Within r²SCAN, RaAm(CO3)2F (No. 166) is found to have an electric field gradient Vzz at F of 1.56 ×10²¹ V/m² and a F-site field-gradient asymmetry parameter of 0.24.

Within r²SCAN, Gd3Pt2In3 (P-62m) is found to have a heat of formation of -0.95 eV atom⁻¹.

Within r²SCAN, Ti3CTe (No. 63) is found to have a number of 5p electrons per tellurium atom in filled states of 4.4 and an occupied Te 5p band center relative to the Fermi level of -5.18 eV.

Within r2SCAN+U, MnSO4 (manganese sulfate) (No. 62) is found to have an electric field gradient Vzz at Mn of 5.50 ×10²¹ V/m², a Mn-site field-gradient asymmetry parameter of 0.87, an unsigned quadrupole coupling constant (QCC) of Mn of 43.9 MHz, a max. NQR freq. (Mn) of 11.9 MHz, an electric field gradient Vzz at S of 0.92 ×10²¹ V/m² and a S-site field-gradient asymmetry parameter of 0.29.

ScGa2 (No. 74) was studied in r²SCAN, where its mean Bader atomic volume of scandium equals 12.3 Å³ and its mean Bader atomic volume of gallium equals 20.4 Å³.

Within PBEsol, Pb6S2Se3Te (No. 12) is found to have a wavenumber of the lowest-lying optical phonon at the Brillouin zone centre (negative if imaginary) of 16.51 1/cm, a mean κ_lat (T = 300 K) of 0.915 W m⁻¹ K⁻¹ and an average lattice thermal conductivity of the isotopically pure crystal at room temperature of 0.917 W m⁻¹ K⁻¹.

Within r²SCAN, Ti4GaN2 (No. 63) is found to have a density ρ of 5.56 g/cm3, a signed distance to the hull of all other phases (positive above) of 31 meV atom⁻¹, an E_coh per atom of 5.83 eV atom⁻¹ and a Fermi-level density of states of 0.43 per eV per atom.

a SiS2 (010)/Sr3Sn2O7 (100) junction was studied in r2SCAN+rVV10, where its work per unit area to separate the interface into two free surfaces equals 0.270 J m-2, its shortest interfacial contact distance equals 3.27 Å and its interface dipole (ID) equals -0.180 eV.

Within r²SCAN, Ba6PdAg5 (No. 65) is found to have an unscreened Drude plasma energy of 4.18 eV, a minimum unscreened ħω_p over polarizations of 3.95 eV, a lowest plasmon frequency of 1.36 eV, a width of the transparent window on the high-energy side of the plasmon of 0.00 eV, a solar absorptivity of the opaque material of 50 % and a visible transmittance T_vis at a film thickness of 10 nm of 33 %.

LaFeGe2 (No. 2) was studied in r²SCAN, where its elastic constant C24 equals -9.4 GPa, its elastic constant C25 equals -3.6 GPa, its elastic constant C26 equals 7.4 GPa, its elastic constant C34 equals -8.0 GPa, its elastic constant C35 equals 3.1 GPa and its elastic constant C36 equals -5.3 GPa.

a Pt3Ge2 (100)/CaF2 (111) junction was studied in r2SCAN+rVV10 (remark: this method failed a lab check: work of separation), where its work per unit area to separate the interface into two free surfaces equals 0.482 J m-2.

Zr4GaP (No. 124) was studied in r²SCAN, where its K0 equals 126 GPa.

Within r²SCAN, Y2PdZn (No. 123) is found to have an interband part of Im ε(ω) at a photon energy of 3 eV of 7.7 and an interband part of Im ε(ω) at a photon energy of 5 eV of 8.5.

Sc2Cu6Zn (P-3m1) was studied in r²SCAN, where its optical absorption per unit volume of a small spherical particle in water between 400 and 700 nm equals 23 μm²/μm³ and its optical absorption per unit volume of a small spherical particle in water between 700 and 1350 nm equals 3.7 μm²/μm³.

Within r²SCAN, MgHf2Ag (No. 99) is found to have a λ_dip (reflectance) of 480 nm and a reflectivity at the dip wavelength of 55 %.

Ti2RuO6 (No. 65) was studied in r²SCAN, where its K0 equals 229 GPa.